First-principles data

alumina (C2/m, #12), migration of the cobalt interstitial, θ-phase, charge state 0, unpaired electrons: 1 by r2SCAN -> migration barrier (along [0 1 0]) 0.10 eV, upper bound on the migration barrier (within the (2 0 -1) plane) 1.92 eV, upper bound on the migration barrier (in all three dimensions) 2.48 eV
ZrSiO4, C migration by the interstitial mechanism, zircon-type, charge +4 by RPA+ on HSE06's orbitals (remark: this method missed its lab check) -> migration barrier (along [0 0 1]) 2.23 eV